Within HSE06 hybrid DFT, spinel CdAl2S4 (Fd-3m) is found to have a p-type Fermi surface complexity factor calculated with the HSE06 hybrid functional of 8.5, a smallest eigenvalue of the HSE06 hole effective mass tensor of 0.97 m_e, a largest eigenvalue of the HSE06 hole effective mass tensor of 0.97 m_e, a smallest HSE06 direct gap between the top two valence bands near the band edge of 0.00 eV, an assured N_v*K* for holes (HSE06) of 5.5 and an assured hole density-of-states effective mass (HSE06) of 3.22 m_e.
Within HSE06 hybrid DFT, Sr4Bi2Te (I-42d) (carriers: both) is found to have a p-type Fermi surface complexity factor calculated with the HSE06 hybrid functional of 0.8, an assured N_v*K* for holes (HSE06) of 0.8, a smallest HSE06 direct gap between the top two valence bands near the band edge of 0.11 eV and a larger of the electron and hole density-of-states effective masses (HSE06) of 0.24 m_e.